Computed values

According to PET-OMat-S (machine-learned potential), zinc-blende indium phosphide has a unit cell volume of 211.6 Å³ and a number of formula units Z of 4. At the r2SCAN meta-GGA level, AlNiTcTi (F4̄3m) shows a unit cell volume (16 atoms) of 214.8 Å³. At the DFT (PBEsol) level, AlGa₂In₅N₈ (Cm) shows a unit cell volume of 438.3 Å³, a number of formula units Z of 2 and a volume per atom of 13.70 Å³. According to r2SCAN meta-GGA, HfO₄Zn₂ (C2/m) has a unit cell volume of 178.1 Å³ and a number of formula units Z of 2. At the MACE-MPA-0 (machine-learned potential) level, Co₆GeSi₂Zn₃ (Cmmm) shows a unit cell volume (Z = 2) of 274.4 Å³. According to optB88-vdW, ordered In₀.₅Ga₀.₂₅Al₀.₂₅Sb (Pm) has a unit cell volume (8 atoms) of 268.1 Å³. According to PET-OMat-S+D3(BJ) (machine-learned potential), MgO₅Sn₂ (Cmcm) has a unit cell volume of 424.8 Å³, a number of atoms in the cell of 32 and a volume per atom of 13.28 Å³. According to DFT (PBEsol), cesium silver bismuth iodide (P4/mmm) has a unit cell volume of 434.0 Å³ and a number of formula units Z of 1.